DFT results

compound & symmetry & case & theory & remark & result \\
\hline
orthorhombic dilead oxycarbonate (Pb2O(CO3)) & P212121 & - & r2SCAN shifted to the HSE06 gap & - & static index of refraction (electronic only) 2.04; electronic part of the relative permittivity (ε_el) 4.15; index of refraction n for 589 nm light 2.10; long-wavelength Δn 0.120; birefringence value (Δn) at λ = 589 nm 0.134; V_d 23 \\
orthorhombic Ca4AlGe3 & Pmm2 & - & r2SCAN & - & bulk modulus B 48 GPa \\
RbCoPaS3 & Cmcm & - & HSE06 & - & computed min. direct gap 1.13 eV \\
(010) orthorhombic NbRu3Ni2Al4 surface & Amm2 & 4.2 Å thick film & HSE06 & doubtful & DOS within ~0.2 eV of E_F 0.402 states/eV per atom \\